DFT results

Formula, Space group, Method, Result
Ga₃VO₇, "R3m, No. 160", r²SCAN, ratio of bulk to shear moduli (K/G) 2.62; speed of sound (longitudinal) 6.98 km/s; sound velocity vT (shear mode) 3.51 km/s; mean sound velocity vm 3.93 km/s; ΘD 513 K; lower limit of lattice thermal conductivity 1.5 W/m-K
Ca₄GeSe₅, "I4, No. 79", r2SCAN+rVV10, electron DOS effective mass 1.0 m0; electron effective density of states (Nc) at room temperature 2.6e+19 cm⁻³; energy separation between the two lowest conduction bands 0.46 eV; effective mass (holes) 0.82 m0; density of states effective mass of holes 2.6 m0; valence band effective density of states Nv at room temperature 1e+20 cm⁻³